CuMnF6 (space group P-1, No. 2), element: Li by r2SCAN meta-GGA => V_avg for Li intercalation 4.27 V, Li insertion capacity 112 mAh/g